DFT results

r2SCAN+D3(BJ) predicts that C8H26Al2N4 [P-1, triclinic] has a longest distance from Al to its first shell of neighbours of 1.589 Å.

DFT-r2SCAN gives Mn2Co2Al7 [C2/m, monoclinic] (+2% biaxial strain in the (001) plane) a longest distance from Al to its first shell of neighbours of 2.949 Å and a strain normal to the (001) plane of -0.983 %.